{"compound": "B3O6Y", "space_group": "Ibam", "system": "Y self-interstitial, at the chemical potential limit most favorable to the defect", "method": "r²SCAN with HSE06 band edges", "energy of defect formation with the Fermi level at the gap centre [eV]": 6.23}
{"compound": "Ruddlesden-Popper HfO4Sr2", "space_group": "I4/mmm", "system": "substitutional Cl impurity at the O site, Wyckoff 4e, fractional coordinates (0, 0, 0.16), defect formation energy minimized over allowed chemical potentials", "method": "r²SCAN with HSE06 band edges", "remark": "The perfect crystal gains by a distortion that a defect or a carrier set off in another calculation, so it is probably unstable at 0 K, and these numbers are for the undistorted form", "energy of defect formation with the Fermi level at the gap centre [eV]": -0.29}
{"compound": "zinc-blende GaN", "space_group": "F-43m", "system": "substitutional C impurity at the N site, at the chemical potential limit most favorable to the defect", "method": "r²SCAN with HSE06 band edges", "remark": "further charges may be stable", "energy of defect formation with the Fermi level at the gap centre [eV]": 2.09}
{"compound": "PtS2", "space_group": "R-3m", "system": "S self-interstitial, at the chemical potential limit most favorable to the defect", "method": "r²SCAN+rVV10 with HSE06 band edges", "remark": "further charges may be stable", "energy of defect formation with the Fermi level at the gap centre [eV]": 1.23}
{"compound": "Ga2MgS2Se2", "space_group": "R-3m", "system": "Mg-site vacancy, at the chemical potential limit most favorable to the defect", "method": "r²SCAN+rVV10 with HSE06 band edges", "energy of defect formation with the Fermi level at the gap centre [eV]": 2.46}
{"compound": "wurtzite CdS", "space_group": "P6_3mc", "system": "Cd self-interstitial, at the chemical potential limit most favorable to the defect", "method": "r²SCAN+rVV10 with HSE06 band edges", "remark": "further charges may be stable", "energy of defect formation with the Fermi level at the gap centre [eV]": 0.75}
{"compound": "Bi4Hf3Ni4", "space_group": "I-42m", "system": "substitutional O impurity at the Bi site, Wyckoff position 4c at (0, 0.5, 0), growth conditions giving the defect its lowest formation energy", "method": "r²SCAN with HSE06 band edges", "remark": "further charges may be stable", "energy of defect formation with the Fermi level at the gap centre [eV]": 5.39}
{"compound": "Ir2S3", "space_group": "Pbcn", "system": "substitutional P impurity at the S site, Wyckoff position 4c at (0, 0.55, 0.25), growth conditions giving the defect its lowest formation energy", "method": "r²SCAN with HSE06 band edges", "energy of defect formation with the Fermi level at the gap centre [eV]": 0.98}
{"compound": "half-Heusler RhSbZr", "system": "substitutional C impurity at the Sb site, at the chemical potential limit most favorable to the defect", "method": "r²SCAN with HSE06 band edges", "remark": "further charges may be stable", "energy of defect formation with the Fermi level at the gap centre [eV]": 4.82}
{"compound": "AsPRb2Zn2", "space_group": "P-6m2", "system": "substitutional Gd impurity at the Zn site, Wyckoff position 1c at (1/3, 2/3, 0), chemical potential limit giving the lowest defect formation energy", "method": "r²SCAN+rVV10 with HSE06 band edges", "remark": "further charges may be stable", "energy of defect formation with the Fermi level at the gap centre [eV]": 2.33}
{"compound": "CuDy3GeSe7", "space_group": "P6_3", "system": "Se-site vacancy, Wyckoff position 6c at (0.09, 0.57, 0.75), growth conditions giving the defect its lowest formation energy", "method": "r²SCAN with HSE06 band edges", "remark": "further charges may be stable", "energy of defect formation with the Fermi level at the gap centre [eV]": 1.31}
{"compound": "FeSi4P4", "space_group": "P1", "system": "P vacancy, site 1a at 0.76 0.64 0.56, in the growth that favours it most", "method": "r²SCAN with HSE06 band edges", "remark": "further charges may be stable", "energy of defect formation with the Fermi level at the gap centre [eV]": 2.61}
{"compound": "tialite (Al2O5Ti)", "system": "substitutional Tb impurity at the Ti site, at the chemical potential limit most favorable to the defect", "method": "r²SCAN with HSE06 band edges", "remark": "further charges may be stable", "energy of defect formation with the Fermi level at the gap centre [eV]": 2.73}
{"compound": "BaSrAg2Te2F2", "space_group": "P4mm", "system": "Sr on Ba's site, in the growth that favours it most", "method": "r²SCAN with HSE06 band edges", "remark": "Its formation energy is below zero at every Fermi level, so either the crystal takes up this defect in bulk, or a competing phase that would limit it isn't listed", "energy of defect formation with the Fermi level at the gap centre [eV]": -0.17}
{"compound": "Ag2Ga2SeS3", "space_group": "C2", "system": "S on Se's site, in the growth that favours it most", "method": "r²SCAN with HSE06 band edges", "energy of defect formation with the Fermi level at the gap centre [eV]": 0.00}
{"compound": "Sr2Zn2As3", "space_group": "C2/m", "system": "C on As's site, site 4i at 0.11 0 0.96, in the growth that favours it most", "method": "r²SCAN with HSE06 band edges", "energy of defect formation with the Fermi level at the gap centre [eV]": 3.13}
{"compound": "Cu2Ga2SSe3", "space_group": "C2", "system": "Cu-site vacancy, at the chemical potential limit most favorable to the defect", "method": "r²SCAN with HSE06 band edges", "energy of defect formation with the Fermi level at the gap centre [eV]": -0.28}
{"compound": "wurtzite GaSb", "system": "substitutional Sn impurity at the Ga site, at the chemical potential limit most favorable to the defect", "method": "r²SCAN+rVV10 with HSE06 band edges", "energy of defect formation with the Fermi level at the gap centre [eV]": 0.56}
{"compound": "AlCuP2Se6", "space_group": "R3", "system": "H interstitial, at the chemical potential limit most favorable to the defect", "method": "r²SCAN+rVV10 with HSE06 band edges", "energy of defect formation with the Fermi level at the gap centre [eV]": 1.43}
{"compound": "Al3GaN4", "space_group": "P-43m", "system": "N antisite on the Al site, at the chemical potential limit most favorable to the defect", "method": "r²SCAN with HSE06 band edges", "energy of defect formation with the Fermi level at the gap centre [eV]": 9.19}
{"compound": "KS5Ta", "space_group": "P2_1/c", "system": "substitutional F impurity at the S site, Wyckoff 4e, fractional coordinates (0.45, 0.08, 0.05), defect formation energy minimized over allowed chemical potentials", "method": "r²SCAN with HSE06 band edges", "energy of defect formation with the Fermi level at the gap centre [eV]": 1.30}
{"compound": "CaO2Sr", "space_group": "I4_1/amd", "system": "substitutional F impurity at the O site, at the chemical potential limit most favorable to the defect", "method": "r²SCAN with HSE06 band edges", "remark": "further charges may be stable", "energy of defect formation with the Fermi level at the gap centre [eV]": -1.00}
{"compound": "CdTe2Zn", "space_group": "P3m1", "system": "substitutional Li impurity at the Zn site, at the chemical potential limit most favorable to the defect", "method": "r²SCAN+rVV10 with HSE06 band edges", "energy of defect formation with the Fermi level at the gap centre [eV]": -0.17}
{"compound": "beta-Si3N4", "space_group": "P63/m", "system": "P on Si's site, in the growth that favours it most", "method": "r²SCAN with HSE06 band edges", "energy of defect formation with the Fermi level at the gap centre [eV]": 1.33}